Formula	Space group	Functional	Result
HgCdO2	P4/nmm	DFT-PBEsol	conventional cell volume 108.3 Å³; number of atoms in the cell 8
GaAlY2O4S2	I4mm	r2SCAN+rVV10	conventional cell volume (20 atoms) 297.5 Å³
Ag3Ir3Sb2	P4mm	MACE-MPA-0 (machine-learned potential)	conventional cell volume 141.9 Å³; number of atoms in the cell 8
wurtzite-stannite Cu2MgSiS4	-	DFT-r2SCAN	conventional cell volume 298.1 Å³; number of atoms in the cell 16
telluronevskite (Bi3TeSe2)	P-3m1	r2SCAN+rVV10	conventional cell volume (Z = 2) 380.6 Å³
Zn4Cd11AgTe15F	Cm	HSEsol	conventional cell volume 2063 Å³; number of formula units Z 2; volume per atom 32.23 Å³
zinc-blende AgI	-	GFN1-xTB (tight binding)	conventional cell volume 287.7 Å³; number of atoms in the cell 8; volume per atom 35.97 Å³
KBaPd4Bi4	P4mm	DFT-r2SCAN	conventional cell volume 263.5 Å³; number of atoms in the cell 10; volume per atom 26.35 Å³
GaBNSb	Cm	DFT-HSE06	conventional cell volume 119.4 Å³; number of formula units Z 2
Mo3C2	P4/mbm	r2SCAN+rVV10	conventional cell volume (Z = 2) 109.6 Å³; volume per atom 10.96 Å³
Bi2NiMn6	P-62m	DFT-PBEsol	conventional cell volume (9 atoms) 145.8 Å³; volume per atom 16.20 Å³
CaSrTe2	R3m	PET-MAD-S 1.6+D3(BJ) (machine-learned potential)	conventional cell volume (hexagonal axes) 414.5 Å³; number of formula units Z 3